Within r2SCAN, TcAl2 (I4/mmm) (remark: the magnetic order is undecided) is found to have a net magnetic moment of 0.3 μB/atom.
barium carbide (BaC6) (R-3m, #166) was studied in r2SCAN, where its net magnetic moment equals 0.0 μB/atom.
Within r2SCAN, sodium lanthanum tin germanide (Na3La3SnGe2) (P-62m, #189) is found to have a net magnetic moment of 0.0 μB/atom.
MgAs2O6 (P4_2/mnm, #136) was studied in r2SCAN, where its net magnetic moment equals 0.0 μB/atom.
Within HSE06, calcium manganese oxide (CaMnO2) (R-3m, #166) is found to have a net magnetic moment of 0.0 μB/atom.
potassium strontium oxide (K2SrO2) (Ibam, #72) was studied in HSE06, where its net magnetic moment equals 0.0 μB/atom.
Within r2SCAN+rVV10, Cs2KSc3Hf2S10 (C2/m) is found to have a net magnetic moment of 0.0 μB/atom.
Within r2SCAN+rVV10, Cu3NbS4 (copper niobium sulfide) (I222, #23) is found to have a net magnetic moment of 0.0 μB/atom.
Within r2SCAN, lithium gold oxide (LiAuO2) (P4_2/mmc, #131) is found to have a net magnetic moment of 0.0 μB/atom.
Within PBEsol, Rh2Pd2Be3Al intermetallic (P4/mmm, #123) is found to have a net magnetic moment of 0.0 μB/atom.
cesium rubidium palladium iodide (CsRbPdI4) (I-4m2, #119) was studied in r2SCAN+rVV10, where its net magnetic moment equals 0.0 μB/atom.
Within r2SCAN, BaSrSb2O6 (R3) is found to have a net magnetic moment of 0.0 μB/atom.